compound, symmetry, system, method, remark, result
La2YScO6, P1, -, r²SCAN, -, volume 15.7 Å³/atom
beta-KBH4, -, -, r²SCAN, -, electron effective mass 0.66 m_e
CaV4O4(PO4)4, P-1, -, r2SCAN+U, -, Curie Weiss temperature 5.0 K
tetragonal CoHfBN, #129, -, r²SCAN, -, "electrons per atom (filled shells, Hf 5d) 2.5; band centre from the Fermi level (filled shells, Hf 5d) -4.38 eV; electrons per atom (filled shells, Co 3d) 7.8; band centre from the Fermi level (filled shells, Co 3d) -2.34 eV; electrons per atom (filled shells, B 2p) 2.4; band centre from the Fermi level (filled shells, B 2p) -4.97 eV"
"non-crystalline SiO2-Li2O-B2O3-La2O3 (15.1 mol% Li2O, 10.5 mol% B2O3 and 5.9 mol% La2O3, balance SiO2)", -, -, r2SCAN+rVV10, a learned potential made the glass, mean Born charge (B) 2.23 e; mean Born charge (La) 3.86 e; mean Born charge (Li) 1.07 e; mean Born charge (O) -1.71 e; mean Born charge (Si) 3.21 e
Ca3Cu4, Cmcm, -, r²SCAN, -, width of hyperbolic range 0.00 eV; mean interband ε2 from 800 to 2500 nm 43
MnIn2GaO6, P1, -, r2SCAN+U, -, energy above hull 57 meV/atom; density 6.66 g/cm³
tetragonal ScYLa2O, #123, -, r2SCAN+rVV10, -, nearest neighbours (Sc–O) 2.12 Å; nearest neighbours (La–O) 2.71 Å; nearest neighbours (La–Y) 3.44 Å
monoclinic MnBi4Se7, #12, -, HSE, -, calculated band gap 1.27 eV
rhombohedral AuPtPd2Mg4, #166, -, r²SCAN, -, mean Bader charge (Mg) 1.61 e; mean Bader charge (Pd) -1.28 e; mean Bader charge (Pt) -2.12 e; mean Bader charge (Au) -1.76 e
tetragonal Ir2Fe3, #139, -, r²SCAN, -, density 13.85 g/cm³; energy above competing phases 39 meV/atom; cohesive energy 5.80 eV/atom
IrPt5, C2/m, at 16 GPa, LDA+SOC, -, density of states within about 0.2 eV of the Fermi level 1.409 states/eV per atom
monoclinic Y6P2Se3S, #12, -, r²SCAN, -, shear modulus 55.1 GPa; Young's modulus 136 GPa; Poisson ratio 0.24; density 5.16 g/cm³; hydrostatic bulk modulus 86.0 GPa; universal anisotropy index 0.82
triclinic C12H10BiI3N2, #2, -, r2SCAN+rVV10, -, elastic constant (C44) 4.8 GPa; elastic constant (C55) 3.4 GPa; elastic constant (C66) 35.7 GPa; elastic constant (C14) -0.4 GPa; elastic constant (C15) -1.4 GPa; elastic constant (C16) 33.8 GPa
tetragonal Ga2Ru2La, #139, -, r²SCAN, -, "electrons per atom (filled shells, La 5d) 2.0; band centre from the Fermi level (filled shells, La 5d) -2.69 eV; electrons per atom (filled shells, La 4f) 0.2; band centre from the Fermi level (filled shells, La 4f) -1.71 eV; electrons per atom (filled shells, Ru 4d) 7.4; band centre from the Fermi level (filled shells, Ru 4d) -2.40 eV"
hexagonal CdNaP, #187, -, GGA-PBEsol, without LO-TO splitting, highest zone-center phonon 294 cm-1
monoclinic C13H14Cl2N2Pb, #11, "(011) surface, Cl termination above PbH, H, C, CH, H, NCl, C2N and CH", r2SCAN+rVV10, -, empty surface states below conduction bottom 0.11 eV; tensile surface stress averaged over directions 0.1 N/m
Na2MnSn2S6, C2/m, -, r²SCAN, -, "electrons per atom (filled shells, Mn 3d) 5.3; band centre from the valence band top (filled shells, Mn 3d) -2.63 eV; electrons per atom (filled shells, Sn 5s) 1.2; band centre from the valence band top (filled shells, Sn 5s) -8.44 eV; electrons per atom (filled shells, Sn 5p) 2.0; electrons per atom (filled shells, S 3p) 4.8"
Ga5Al3Sb8, P3m1, -, PET-OMat-S (machine-learned potential), without LO-TO splitting, highest zone-center phonon 310 cm-1
monoclinic PaPm2Rb2S6, #12, -, r2SCAN+rVV10, -, effective density of valence states at 300 K 6.7e+20 per cm³; distance to the next valence band of its spin 2.23 eV; distance to the valence top of the other spin 2.29 eV
In(101) on Si3N4(0001) (β-silicon nitride structure), -, -, r2SCAN+rVV10 with HSE06 band edges, -, electron barrier 3.70 eV
cubic CuPtMgY, #216, -, r²SCAN, -, states at the Fermi level per eV per atom of its element (Y 4d) 1.03; states at the Fermi level per eV per atom of its element (Pt 5d) 0.20; states at the Fermi level per eV per atom of its element (Cu 3d) 0.086
tetragonal FeK2CsH6, #139, -, r²SCAN, -, magnetic moment 0.00 μB/atom
SrCu2S2, Pnma, -, r2SCAN shifted to the HSE06 gap, -, calculated onset above band gap 0.10 eV; onset of direct absorption at 10 per μm 2.86 eV; direct absorption at 589 nm 1.1 per μm; efficiency of an ideal solar cell 0.5 μm thick by direct absorption 19.8 %
SrLa2CuO5, P4/mbm, -, r²SCAN, the magnetic order is undecided, largest atomic moment 0.61 μB; magnetisation 0.00 T; lead of parallel spins over the best other order 0.0 meV per magnetic atom
cubic La2BaO4, #227, electrons as charge carriers, r2SCAN + SOC, -, "highest power factor over relaxation time (with a coefficient of at least 100 microvolt per K, 300 K) 2.9 ×10¹⁰ W/(m K² s); highest power factor over relaxation time (with a coefficient of at least 100 microvolt per K, 600 K) 18 ×10¹⁰ W/(m K² s)"
In3AlPAs3, R3m, -, HISS, -, lowest optical phonon at the zone centre (negative if imaginary) 42.57 cm⁻¹
monoclinic Sr4AsPBr2, #10, at 300 K, r2SCAN+rVV10, -, frequency below which heat is carried in 100 nm grains (50%) 56 cm-1; frequency below which heat is carried in 100 nm grains (90%) 128 cm-1
HfNbSi2As2, P4mm, -, r²SCAN, -, unscreened plasma energy of free electrons 3.70 eV; least unscreened plasma energy over polarisations 2.09 eV; lowest plasmon 19.86 eV; sunlight absorbed by an opaque piece 50 %; daylight through a 10 nm film 22 %; width of hyperbolic range 0.00 eV
monoclinic RbICl6, #15, -, r2SCAN+rVV10, -, volume 28.2 Å³/atom
rock-salt YbS, -, -, HSE, -, calculated least direct gap 1.25 eV
monoclinic GdSeS, #14, -, HSE, -, calculated band gap 0.00 eV